Simulation summary

derived from the filling of voids (a learned potential's choice of filling) predicts that NiTi(PO4)2 (C2/m) (element: Li) has a Li insertion capacity of 88 mAh/g.
r²SCAN shifted to the HSE06 gap gives Sr2CuRhO5 (Cmc21) a refractive index at 589 nm for light polarized along a of 2.01, a refractive index for 589 nm light polarised parallel to the b-axis of 2.41 and a refractive index at 589 nm for light polarized along c of 2.56.
r2SCAN gives Ca3CuRhO6 (C2/c) (300 K) a median heat-carrier MFP of 20 nm, a median group velocity of heat-carrying phonons of 3.3 km s⁻¹ and a thermal-conductivity-weighted median phonon lifetime of 5.4 ps.
r2SCAN predicts that Cu2AuSi (Pmm2) has a CIELAB lightness of 84, a CIELAB red-green coordinate a* of 5, a colour coordinate b* of 10 and a C* of 11.
r²SCAN with HSE06 band edges predicts that crystalline Mo3Rh on amorphous ZrO2 with 7 O/nm² between them (remark: a learned potential made the glass; doubtful) has a p-type SBH of 3.045 eV.
r2SCAN gives the (01-13) facet of NaTa2N3 (P-3m1) an electron work function of 2.11 eV.
r²SCAN+rVV10 predicts that ordered FrBr0.75Cl0.25 (Pm-3m) has a highest phonon frequency ω_max of 113 1/cm, a highest Γ-point LO phonon wavenumber of 113 1/cm, a centroid of the phonon DOS of 58 1/cm, a Debye temperature from the mean phonon frequency of 111 K, a largest gap in the vibrational density of states (VDOS) of 16 1/cm and a zero-point vibrational energy of 10.7 meV per atom.
HSE06 gives BaFe2C2 (I4/mmm) a bulk modulus K of 134 GPa.
r²SCAN+rVV10 predicts that C3H11Br3InNSi (P21/c) has an E_form of -0.45 eV per atom.
r²SCAN+U predicts that Ca2AlCrO5 (Ima2) (300 K) has an a-axis phonon thermal conductivity κph of 4.5 W/m·K, a phonon thermal conductivity along b of 5.2 W/m·K and a c-axis lattice thermal conductivity of 5.3 W/m·K.
r²SCAN+D3(BJ) gives an ultrathin sheet of Bi2S2Te (R-3m) (2 ML) a cleavage energy Ecl of 0.32 J/m^2.
r2SCAN predicts that Hf12ZrN7 (R-3) has a partial DOS of Hf 5d states at EF per eV and Hf atom of 0.81, a partial DOS of Zr 4d states at EF per eV and Zr atom of 0.26 and a partial DOS of N 2p states at EF per eV and N atom of 0.10.
r2SCAN predicts that CaCuSi (I41md) has a reflectance at 450 nm of 50 %, a reflectance at 550 nm of 61 %, a reflectance at 633 nm of 60 % and a reflectance at 650 nm of 58 %.
PBEsol predicts that CaPtBN (P4/nmm) has a bulk modulus K of 152 GPa.
r²SCAN+U gives BaCuFeCmO5 (P4mm) a hull distance of 0.0 meV per atom, a density ρ of 8.12 g/cc, a total magnetization of 0.00 μB per formula unit and a SOC-corrected formation energy of -2.378 eV per atom.
r²SCAN+rVV10 predicts that NbSe2(0001) (P63/mmc)/YGa2(0001) (P6/mmm) has a work of interfacial separation of 2.87 J/m^2, a minimum distance across the interface d_min of 2.67 Å and a CPD of 2.05 eV.
HSE06 predicts that TiMoN2 (P-6) has a theoretical energy gap of 0.00 eV.
r2SCAN gives NdZn11 (I41/amd) an E_form of -0.26 eV per atom.
r2SCAN predicts that the (133) surface of Zr6AgAu2 (Fmmm) has a surface formation energy of 1.59 J/m^2.
r2SCAN gives AgIn3 (R-3m) a width of the hyperbolic region of 0.00 eV and a mean imaginary dielectric constant ε₂ due to interband transitions at wavelengths of 800 to 2500 nm of 58.
r²SCAN + spin-orbit coupling gives electron transport in Rb2Hg2PdBr8 (C2/m) a Seebeck coefficient α for a doping density of 1e+18/cm³ at 300 K of -668 uV/K, a Seebeck coefficient α for a doping density of 1e+19/cm³ at 300 K of -470 uV/K, a Seebeck coefficient α for a doping density of 1e+20/cm³ at 300 K of -270 uV/K and a Seebeck coefficient α for a doping density of 1e+21/cm³ at 300 K of -66 uV/K.
r2SCAN gives HfRhGe (P-62m) an interband ε2 at 0.5 eV of 40, an interband ε2 at 0.75 eV of 24, an interband ε2 at 1 eV of 18, an interband ε2 at 1.25 eV of 20, an interband ε2 at 1.5 eV of 23 and an interband ε2 at 2 eV of 18.
r2SCAN gives TaIr2 (Cmmm) an ωp of 3.71 eV, an rms band velocity at the Fermi level of 4.35 ×10⁵ m/s, a resistivity–mean free path product (ρλ) of 17.3 ×10⁻¹⁶ Ω m², a lowest free-carrier plasma energy of 2.66 eV, a largest intraband plasma frequency of 4.47 eV and a figure of merit ρλ along the optimal transport axis of 12.0 ×10⁻¹⁶ Ω m².
r²SCAN+rVV10 predicts that ordered BeTe0.25Se0.75 (Pmm2) has a theoretical minimum vertical gap between the valence and conduction bands of 2.29 eV.